Within r²SCAN+rVV10, Rb4OSe (Fddd) is found to have a formation energy of -1.13 eV per atom. Within DFT (r2SCAN), ZrCo2Al5 intermetallic (No. 139) is found to have a log moment slope with log volume of 7.90 and a hydrostatic bulk modulus of 132 GPa. Within DFT (r2SCAN), the nickel iridium sulfide NiIrS4 (No. 14) is found to have a bulk over shear modulus of 1.43, a longitudinal sound speed of 5.89 km/s, a transverse sound speed of 3.54 km/s, a mean sound speed of 3.92 km/s, a Debye temperature of 468 K and a minimum lattice thermal conductivity of 1.2 W/(m K). Within DFT (PBEsol), AsInMnSe (No. 160) (remark: not the ground state) is found to have a lowest optical phonon at the zone centre (negative if imaginary) of 40.99 cm⁻¹. Within r²SCAN+rVV10, As2O8W (No. 12) is found to have an energy above hull of 69 meV/atom, a cohesive energy of 4.97 eV/atom, a density of 5.31 g/cm³ and a formation energy with spin-orbit coupling of -1.576 eV/atom. Within DFT (r2SCAN), the lanthanum magnesium germanide La2MgGe6 (No. 12) is found to have a resistivity times mean free path along worst axis of 80.4 ×10⁻¹⁶ Ω m². WZ AsGa was studied in hybrid DFT (HSE06), where its calculated widest gap near the Fermi level equals 1.291 eV and its calculated gap between filled and empty levels equals 1.291 eV. Measurements on AsGa (F-43m) find a band gap of 1.4 eV (300 K). the lithium thallium hafnium chloride LiTlHfCl6 (No. 163) was studied in hybrid DFT (HSE06), where its calculated band gap equals 4.32 eV. Within hybrid DFT (HSE06), a Ti antisite on the Mg site in MgO10P2Ti2 (No. 14) (remark: further charges may be stable) is found to have a transition level above valence band (+2/+1) of 2.76 eV, a transition level below conduction band (+2/+1) of 2.31 eV and a transition level above valence band (+1/0) of 4.67 eV. Within HSE06+D3, an isolated sheet of tin zinc oxide Sn3ZnO4 (No. 38) (1 layer) is found to have a cleavage energy of 0.32 J/m². the sodium lithium zirconium selenide Na3LiZr2Se6 (No. 12) was studied in DFT (r2SCAN), where its elastic constant (C46) equals 5.0 GPa. Ti3CoPt2 intermetallic (No. 123) was studied in DFT (r2SCAN), where its magnetic moment equals 0.34 μB per atom. Within WC, the (010) face of AuAg4Al intermetallic (No. 65) (12.5 Å film) is found to have a calculated band gap of 0.00 eV. Within HSE06 + spin-orbit coupling, inverse perovskite AlCSc3 is found to have a undoped Seebeck coefficient (300 K) of -30 μV/K, a undoped Seebeck coefficient (600 K) of -34 μV/K and a undoped Seebeck coefficient (900 K) of -26 μV/K. AcCoPaO5 (C2/c) was studied in r²SCAN+U, where its sizes of spin moments (with spin-orbit coupling, Co) equals 2.48 μB. LaMg2Ni9 intermetallic (No. 166) was studied in DFT (r2SCAN), where its vibrational free energy (50 K) equals 34 meV/atom, its vibrational free energy (100 K) equals 31 meV/atom, its vibrational free energy (200 K) equals 15 meV/atom, its vibrational free energy (298 K) equals -11 meV/atom, its vibrational free energy (600 K) equals -136 meV/atom and its vibrational free energy (1000 K) equals -359 meV/atom. Within DFT (r2SCAN), Ca2Ni5Zn5 (Pmmm) is found to have an elastic constant (C11) of 218 GPa, an elastic constant (C12) of 84.3 GPa, an elastic constant (C13) of 68.3 GPa, an elastic constant (C22) of 171 GPa, an elastic constant (C23) of 55.5 GPa and an elastic constant (C33) of 170 GPa. Ba2Zn3InGe4 (P-4m2) was studied in DFT (r2SCAN), where its mean Bader charge (Ba) equals 1.25 e, its mean Bader charge (Zn) equals 0.09 e, its mean Bader charge (In) equals 0.25 e and its mean Bader charge (Ge) equals -0.76 e. BaPdZn2 intermetallic (No. 166) (+3.6% biaxial strain in the (0001) plane, other dimensions held) was studied in optB88-vdW, where its lowest optical phonon at the zone centre (negative if imaginary) equals 50.23 cm⁻¹. The (103) face of Cr3Al4 intermetallic (No. 139) (top layer half a plane of Cr, then Cr and Al) was studied in DFT (r2SCAN), where its work function equals 3.99 eV. Within r²SCAN+rVV10, α-AgS2Sb (No. 15) is found to have a magnetic moment of 0.00 μB per atom. Within DFT (r2SCAN), Fe4Ni5 (I4/mmm) is found to have a volume of 11.2 Å³ per atom. the Cu2HfS2Se(001) surface (No. 12) (13.3 Å film) was studied in HSE12, where its calculated smallest direct gap equals 1.908 eV. Pd9Cu2Sn (P4/mmm) was studied in DFT (r2SCAN), where its mean Bader charge (Pd) equals -0.17 e, its mean Bader charge (Cu) equals 0.31 e and its mean Bader charge (Sn) equals 0.91 e. Within DFT (r2SCAN), Pt3Cu2Au intermetallic (No. 70) is found to have a field gradient Vzz (Cu) of -1.52 ×10²¹ V/m², a field gradient's asymmetry (Cu) of 0.38, a quadrupole coupling size (Cu) of 8.07 MHz and a highest NQR line (Cu) of 4.13 MHz. Within r²SCAN+U and HSE06, the nickel niobium oxide NiNbO4 (No. 109) is found to have a largest shear thickness coupling k2 of 0.7 %, a largest clamped film e31f of 0.49 C/m² and a largest harvesting figure of 0.86 GPa. Within r²SCAN+rVV10, Ba2CaIn2Bi4 (C2/m) is found to have a formation energy of -0.79 eV per atom. SrAu2Al5 (Immm) was studied in DFT (r2SCAN), where its phonon energy below which half of the resistivity at 77 K lies equals 11 meV. Within DFT (r2SCAN), Be2Cu4SiGeSe8 (Imm2) is found to have a formation energy of -0.42 eV per atom. Ca6FGa2N (No. 225) was studied in DFT (r2SCAN), where its field gradient Vzz (Ca) equals -2.75 ×10²¹ V/m², its field gradient's asymmetry (Ca) equals 0.00, its quadrupole coupling size (Ca) equals 2.71 MHz, its highest NQR line (Ca) equals 0.582 MHz, its field gradient Vzz (Ga) equals 0.00 ×10²¹ V/m² and its field gradient Vzz (N) equals 0.00 ×10²¹ V/m². Within r²SCAN+U+rVV10, the indium titanium bromide In3TiBr6 (No. 14) is found to have a band centre from the valence band top (filled shells, Br 4p) of -2.95 eV. Within diffusion Monte Carlo on cohesion (with LDA's fixed nodes, against r²SCAN), K2S3O6 (Pnma) is found to have a correction by diffusion Monte Carlo to the cohesive energy of -0.12 eV per atom.